DFT results

Within r2SCAN+rVV10, HgBi2O4 in C2/m is found to have a mdh* of 2.0 m_0, a NV (300 K) of 6.8e+19 cm^-3 and an energy separation between the two highest valence bands of 0.37 eV.

ReAg2TlBr8 in P2/m was studied in r2SCAN+rVV10, where its mdh* equals 1.4 m_0, its NV (300 K) equals 4.3e+19 cm^-3 and its energy separation to the next valence band of the same spin equals 0.27 eV.

Within r2SCAN+rVV10, Pb2Ti3O8 in C2/m is found to have a mdh* of 0.80 m_0, a NV (300 K) of 1.8e+19 cm^-3 and an energy separation between the two highest valence bands of 0.86 eV.

Within r2SCAN+rVV10, SnSeS in Pmn21 is found to have a mdh* of 1.7 m_0, a NV (300 K) of 5.7e+19 cm^-3 and an energy separation between the two highest valence bands of 0.11 eV.

Within r2SCAN+rVV10, TaSe2 in Pm is found to have a mdh* of 4.8 m_0, a NV (300 K) of 2.6e+20 cm^-3 and an energy separation to the next valence band of the same spin of 0.11 eV.

Within r2SCAN+rVV10, NpInI6 in C2 is found to have a mdh* of 7.1 m_0, a NV (300 K) of 4.8e+20 cm^-3 and an energy separation to the next valence band of the same spin of 0.10 eV.

BiYS3 in P21/m was studied in r2SCAN+rVV10, where its mdh* equals 1.1 m_0, its NV (300 K) equals 3e+19 cm^-3 and its energy separation between the two highest valence bands equals 0.30 eV.

AuCuI2 in Pm was studied in r2SCAN+rVV10, where its mdh* equals 0.89 m_0, its NV (300 K) equals 2.1e+19 cm^-3 and its energy separation between the two highest valence bands equals 0.86 eV.

copper(II) tetrachlorogallate (CuGa2Cl8) in P21/c was studied in r2SCAN+rVV10, where its mdh* equals 5.8 m_0, its NV (300 K) equals 3.5e+20 cm^-3, its energy separation to the next valence band of the same spin equals 0.00 eV and its energy separation between the spin-up and spin-down valence-band maxima equals 0.10 eV.

Within r2SCAN+rVV10, LiXe3F12As in P21 is found to have a mdh* of 24 m_0, a NV (300 K) of 2.9e+21 cm^-3 and an energy separation between the two highest valence bands of 0.00 eV.

VCrI4 in P-1 was studied in r2SCAN+U+rVV10, where its mdh* equals 4.1 m_0, its NV (300 K) equals 2.1e+20 cm^-3 and its energy separation to the next valence band of the same spin equals 0.07 eV.

CaCl2·2H2O in Pbcn was studied in r2SCAN+rVV10, where its mdh* equals 10 m_0, its NV (300 K) equals 8.3e+20 cm^-3 and its energy separation between the two highest valence bands equals 0.00 eV.